Simulation summary

La6Pb3O2 [I4/mmm, no. 139] was studied in HSE06, where its DOS within ~0.4 eV of E_F equals 0.432 states/eV per atom.
Hf6Zn4InPb [I4/mmm] was studied in HSE06, where its DOS within ~0.4 eV of E_F equals 0.555 states/eV per atom.
Li3MgPt4Zn4 [Cm] was studied in vdW-DF3-opt1, where its DOS within ~0.4 eV of E_F equals 0.243 states/eV per atom.
Mg substituting for Zn in HfPd9Zn2 [P4/mmm] (1 in 4) was studied in r2SCAN, where its DOS within ~0.4 eV of E_F equals 0.748 states/eV per atom.